formula  space group  case  method  result
ScTi7As8  Cm, no. 8  -  DFT (r2SCAN)  ΔH_f -1.1 eV/atom
Ba3ZnAl4(001)  Pmmn, no. 59  top layer Ba, then ZnAl2  DFT (r2SCAN)  Ba surface-atom displacement along the outward normal, referenced to the slab center 0.02 Å